Q: What does DFT-r2SCAN give for Y2Ge5 (yttrium germanide) [Pmmn]?
A: The N(EF) is 0.33 per eV per atom.

Q: What does r2SCAN+rVV10 give for the La-Ac-Th-Bi compound LaAc2ThBi4 [P2/m]?
A: The reflectivity for light of wavelength 450 nm is 41 %, the reflectivity for light of wavelength 550 nm is 38 %, the reflectivity for light of wavelength 633 nm is 38 % and the reflectivity for light of wavelength 650 nm is 38 %.